First-principles data

Task: estimate the r2SCAN result for PtNi₃GeSi₃ (space group Pm, No. 6).
Answer: unit-cell volume (8 atoms) 104.6 Å³

Q: What does r2SCAN give for intermetallic CaNb₆Ga (space group Pmma, No. 51)?
A: The unit-cell volume is 1590 Å³ and the number of formula units Z is 10.

Q: What does PET-OMat-S (machine-learned potential) give for Zr3CoNi2Al3 (space group P-62m)?
A: The unit-cell volume is 143.5 Å³ and the number of formula units Z is 1.

Task: estimate the r²SCAN+rVV10 result for Ag₂PtMoTe₆ (silver platinum molybdenum telluride) (space group P3, No. 143).
Answer: unit-cell volume 2062 Å³ and number of atoms in the cell 80

Q: What does r2SCAN give for Ni₁₂PtSb₃ (nickel platinum antimonide) (space group P4/mmm, No. 123)?
A: The unit-cell volume is 198.4 Å³ and the number of atoms in the cell is 16.

Q: What does BLYP give for intermetallic CrNi₂Ag (space group P4/mmm, No. 123)?
A: The unit-cell volume (4 atoms) is 53.77 Å³ and the volume per atom is 13.44 Å³.

Task: estimate the PBEsol result for bcc K (remark: doubtful).
Answer: unit-cell volume 141.5 Å³ and number of atoms in the cell 2

Task: estimate the r2SCAN result for Mn3Ac2O9 (space group P-3m1).
Answer: unit-cell volume 166.3 Å³, number of formula units Z 1 and volume per atom 11.88 Å³